1. Ga3La7N2 (space group Cmmm): r2SCAN g(E_F) 0.69 per eV per atom
2. FeHfInIr (space group F-43m): SOGGA (remark: without LO-TO splitting) top zone-centre optical mode 220 1/cm
3. Au8Pt4Sr (space group I4/mmm): r2SCAN elastic shear modulus 33.0 GPa, Young's modulus (Y) 91.9 GPa, Poisson ratio 0.39, ρ 16.8 g cm⁻³, bulk modulus B 140 GPa, A^U 2.1
4. monoclinic HfO2 (space group P21/c), S on O's site next to S on O's site: HSE06 (remark: a level of S_O–S_O may be missing) metastable (+5/+4) transition level above the valence band 0.72 eV, metastable (+5/+4) transition level below the conduction band 4.97 eV, metastable (+4/+3) transition level above the valence band 2.22 eV, metastable (+4/+3) transition level below the conduction band 3.47 eV, metastable (+3/+2) triple donor level above the valence band 0.81 eV, metastable (+3/+2) triple donor level below the conduction band 4.87 eV
5. Au (100) [Fm-3m] on top of CsPbCl3 (100) [Pm-3m]: r²SCAN+rVV10 minimum distance across the interface d_min 2.85 Å, interfacial dipole energy 0.576 eV
6. Mg3AsN (space group P4/mbm): r2SCAN mean LO phonon frequency ω_LO 43 meV
7. KP2S6Sb (space group P2_1): the study of doping limits (r²SCAN+rVV10, against HSE06's band edges) depth of the n-type pinning level below the bottom of the conduction band 0.92 eV, lowest Fermi level attainable by p-type doping, referenced to the VBM 0.79 eV
8. Ca2MnO6Ta (space group P2_1/m): r²SCAN+U modulus of the tantalum nuclear quadrupole coupling e²Qq/h 1541 MHz, highest zero-field quadrupole resonance frequency of the Ta nuclei 325 MHz
9. Ag6Al5 (space group Cm): r2SCAN ω_p 5.59 eV, Fermi velocity v_F (rms) 7.94 ×10⁵ m/s, bulk resistivity × electron mean free path 13.6 ×10⁻¹⁶ Ω m², smallest principal plasma frequency 4.76 eV, ω_p,max 6.25 eV, ρλ product along the best axis 11.9 ×10⁻¹⁶ Ω m²
10. UTa2O8 (space group C2/m): r2SCAN electron effective mass for density of states calculations 24 m_0, effective density of states in the conduction band at room temperature 2.9e+21 per cm³, energy separation to the next conduction band 0.19 eV, effective hole mass 4.2 m_0, density-of-states mass m_d* for holes 11 m_0, valence-band effective DOS at room temperature 9.5e+20 per cm³
11. AlGa3NP3 (space group R3m): r2SCAN formation energy -0.49 eV/atom
12. AgCa2P2Pd (space group P-6m2): MACE-MPA-0 (machine-learned potential) (remark: without LO-TO splitting) top zone-centre optical mode 258 1/cm
13. Cl6Hg2KLi (space group R-3): r²SCAN+rVV10 electron effective mass for density of states calculations 0.64 m_0, effective density of states in the conduction band at room temperature 1.3e+19 per cm³, energy separation to the next conduction band 0.85 eV, effective hole mass 4.3 m_0, density-of-states mass m_d* for holes 14 m_0, valence-band effective DOS at room temperature 1.3e+21 per cm³
14. Ag2B2SeS3 (space group C2), neutral Ag vacancy, Ag-rich: r2SCAN E_form 0.43 eV
15. Li3NaO4Si (space group I4_1/a), point defect Tm_Na: r²SCAN with HSE06 band edges (remark: further charges may be stable) number of unpaired electrons outside 4f shells in charge state +2 0.00, number of unpaired electrons outside 4f shells in charge state +1 1, number of unpaired electrons outside 4f shells in charge state 0 0.00
16. ScMoN2 (space group R-3m): r2SCAN bulk elastic modulus 256 GPa
17. GePt2 (space group P6_3/mmc): r2SCAN average volume per atom 15.7 Å^3/atom
18. BiO6Sr3 (space group R-3): r2SCAN Sr-4d N(E_F) per eV per Sr atom 0.059, Bi-6s N(E_F) per eV per Bi atom 0.001, Bi-6p N(E_F) per eV per Bi atom 0.005, O-2p N(E_F) per eV per O atom 0.99
19. TaFexRu1−xP (x = 0.75) (space group Pnma), random mixed crystal: r2SCAN formation energy -0.75 eV/atom
20. OSc4 (space group Pm-3m): r2SCAN λ_dip (reflectance) 390 nm, reflectance at the local minimum of the reflection spectrum 36 %
21. Y4NiRh3 (space group Pmmm): r2SCAN CIELAB lightness 72, redness (a*) 8, b* (CIELAB color) 7, chroma (C*_ab) 11
22. BrCPa (space group C2/m): r²SCAN+rVV10 formation energy -1.12 eV/atom
23. LiMn3S4Se2 (space group P-3m1): r²SCAN+rVV10 imaginary part of the dielectric constant due to interband transitions at 3 eV 9.1, imaginary part of the dielectric constant due to interband transitions at 5 eV 5.1
24. Ga2Ge2O7 (space group P2_1/c): an optimally tuned hybrid with spin-orbit coupling computed band gap 5.73 eV